r2SCAN meta-GGA predicts that hexagonal ErZnGa [P6₃mc, no. 186] has a phonon energy at 50% accumulation of the 77 K electrical resistivity of 15 meV.